First-principles data

crystal & space group & experiment & method & result \\
\hline
Na5Fe3F14 & P2_1/c & Na5Fe3F14 (high-temperature phase): density 3260 kg/m³ & r²SCAN+U & hull distance 9 meV per atom; density 3.27 g/cm3 \\
Zn3Ga2Cr12S24 & I-4m2 & - & r²SCAN & hull distance 0.0 meV per atom; crystal binding energy relative to isolated atoms 4.04 eV/atom; density 3.85 g/cm3 \\
Rb2CrI2Cl2 & Cmce & - & r²SCAN+U+rVV10 & hull distance 0.0 meV per atom; density 3.89 g/cm3; formation energy per atom including spin-orbit coupling -1.592 eV/atom \\
InSiPo & R-3m & - & r²SCAN+rVV10 & hull distance 132 meV per atom; crystal binding energy relative to isolated atoms 3.37 eV/atom; density 6.27 g/cm3; formation energy per atom including spin-orbit coupling -0.014 eV/atom \\